Computed values

According to r2SCAN, Y3IrAl3SnSi (P-6) has a unit-cell volume of 184.6 Å³, a number of atoms in the cell of 9 and a volume per atom of 20.51 Å³. According to r2SCAN, Ta2BeB6 (P6/mmm) has a conventional cell volume (9 atoms) of 77.40 Å³.